DFT results

Task: estimate the HSE06 hybrid DFT result for Cs3SrMn2F9 (P-3m1).
Answer: calculated minimum direct energy gap 5.86 eV

Task: estimate the r2SCAN meta-GGA result for Pt$_{5}$W (P4/mmm) (at 16 GPa).
Answer: relative change in volume ΔV/V$_{0}$ -4.929 %

Task: estimate the r2SCAN+rVV10 result for Cl$_{5}$Cs$_{2}$Cu (I4mm).
Answer: energy above the convex hull 36 meV atom⁻¹, cohesive energy of the solid 3.05 eV per atom and density ρ 3.38 g/cm³

Task: estimate the r2SCAN meta-GGA result for GeIr$_{3}$La$_{6}$ (P2$_{1}$/m).
Answer: average QTAIM atomic volume of La 25.6 Å3, average QTAIM atomic volume of Ir 35.2 Å3 and average QTAIM atomic volume of Ge 36.4 Å3

Task: estimate the DFT (PBEsol) result for Mn$_{5}$SiSn$_{2}$ (Cmmm).
Answer: polycrystalline P-wave velocity 5.708 km s⁻¹, aggregate shear-wave velocity V$_{S}$ 2.846 km s⁻¹ and Debye temperature Θ$_{D}$ from the average sound velocity 404.9 K

Task: estimate the DFT (PBEsol) result for LaNSi$_{2}$Ti$_{2}$ (I4/mmm) (on the lattice of LaRu2Si2N) (remark: doubtful: the average over energy may be far from the value at the Fermi level itself, and can even change the other way).
Answer: near-Fermi-level density of states (DOS, window half-width ≈ 0.2 eV) 1.059 states/eV per atom

Task: estimate the HSE06 hybrid DFT result for HgMg2Zn2SeTe4 (Cm).
Answer: calculated direct gap E$_{g}$,dir 1.148 eV

Q: What does r2SCAN+rVV10 give for Al$_{2}$RaS$_{4}$ (Cccm)?
A: The energy above the convex hull is 0.0 meV atom⁻¹, the cohesive energy of the solid is 4.77 eV per atom, the density ρ is 3.65 g/cm³ and the formation energy with SOC is -1.705 eV per atom.

Task: estimate the r2SCAN+D3(BJ) result for NbRe3S4Se4 (P-6m2).
Answer: density ρ 7.741 g/cm³, avg. NN distance r$_{NN}$ 2.456 Å, cell length a 3.344 Å, unit cell dimension c 24.27 Å and Re-site bond length averaged over the 6 nearest neighbours 2.432 Å

Task: estimate the r2SCAN with HSE06 band edges result for an As-on-Si antisite in chalcopyrite As$_{2}$MgSi (in the growth that favours it most).
Answer: defect formation energy with E$_{F}$ halfway between the VBM and CBM 1.01 eV

Q: What does r2SCAN meta-GGA give for CaCo$_{4}$Ge$_{4}$La (P4/mmm)?
A: The magnetization M is 0.0 μB per atom.

Task: estimate the r2SCAN meta-GGA result for KNdO$_{12}$P$_{4}$ (C2/c).
Answer: shear modulus of elasticity 27.3 GPa, E 63.5 GPa, Poisson's ratio 0.16, density ρ 3.37 g/cm³, bulk modulus B 30.2 GPa and universal anisotropic index 0.57
In the lab, KNdO12P4 (monoclinic, P21) shows a density of 3.38 g/cm³ (from lattice constants).

Q: What does r2SCAN shifted to the HSE06 gap give for AgGaGeS$_{4}$ (I-4)?
A: The long-wavelength refractive index is 2.38, the high-frequency dielectric constant is 5.68, the index of refraction at 589 nm is 2.51, the Δn(λ → ∞) is 0.059, the birefringence at 589 nm is 0.059 and the ν$_{d}$ is 14.

Q: What does r2SCAN+SOC give for C$_{20}$H$_{17}$N$_{3}$ (P2$_{1}$)?
A: The electronic band gap at the r2SCAN+SOC level is 1.74 eV.

Q: What does r2SCAN meta-GGA give for CoMnN$_{2}$ (R3m)?
A: The spin polarization at the Fermi level is -65 %.

Task: estimate the HSE06+SOC result for hole-type charge carriers in Ba$_{2}$GaTe$_{5}$Y (Cmc2$_{1}$).
Answer: maximum S²σ/τ at 300 K 4.3 ×10¹⁰ W/(m K² s), maximum S²σ/τ at 600 K 11 ×10¹⁰ W/(m K² s) and maximum S²σ/τ at 900 K 17 ×10¹⁰ W/(m K² s)

Q: What does r2SCAN+rVV10 give for C14H18 (P21/c)?
A: The electron band mass is 1.70 m_0.

Q: What does HSE06 hybrid DFT give for a Ta-for-Hf substitution next to H at an interstitial site in o-HfO$_{2}$ (Pca2$_{1}$)?
A: The ε(2-/3-) − E$_{v}$ is 5.24 eV and the E$_{c}$ − ε(2-/3-) is 0.85 eV.

Q: What does DFT (PBEsol) give for Ge$_{5}$SiSn$_{2}$ (Cm)?
A: The volume is 25 Å3/atom.

Q: What does HSE06 hybrid DFT give for In$_{5}$P$_{2}$Sb$_{3}$ (Imm2)?
A: The calculated energy gap is 0.3 eV.

Task: estimate the r2SCAN+rVV10 result for C$_{18}$H$_{14}$ClNO$_{4}$ (P-1).
Answer: first-neighbor distance r(H–O) 0.97 Å, first-neighbor distance r(C–H) 1.08 Å, first-neighbor distance r(C–O) 1.20 Å, closest C–C contact distance 1.38 Å, first-neighbor distance r(C–N) 1.40 Å and first-neighbor distance r(C–Cl) 1.84 Å

Q: What does r2SCAN+U and HSE06 give for SrCa3Mn2O8 (P4mm)?
A: The maximum longitudinal piezoelectric stress coefficient is 0.26 C/m², the maximum longitudinal piezoelectric strain constant is 1.2 pC/N, the maximum shear piezoelectric coefficient d is 3.4 pC/N, the unsigned hydrostatic piezo coefficient d$_{h}$ is 0.8 pC/N, the maximum longitudinal piezoelectric voltage coefficient is 7.1 mV m/N and the maximum piezoelectric coupling k² for the thickness mode is 0.2 %.

Task: estimate the r2SCAN meta-GGA result for InY (Cmcm).
Answer: stiffness matrix element C$_{11}$ 83.7 GPa, stiffness matrix element C$_{12}$ 35.2 GPa, stiffness matrix element C$_{13}$ 53.5 GPa, stiffness matrix element C$_{22}$ 131 GPa, stiffness matrix element C$_{23}$ 34.4 GPa and stiffness matrix element C$_{33}$ 94.2 GPa

Task: estimate the r2SCAN+rVV10 result for BiCs$_{2}$In (I4$_{1}$cd).
Answer: volume 46 Å3/atom